First-principles data

According to r²SCAN, YRuIrSi2 in #119 has a bulk modulus of 176 GPa.
At the r²SCAN level, Sc6Ge2SbSe3 in C2/m shows a bulk modulus of 78 GPa.
According to r²SCAN, MnNi9Sn2 in P4/mmm has a bulk modulus of 183 GPa.
At the r²SCAN level, SrPdSn2 in #166 shows a bulk modulus of 56 GPa.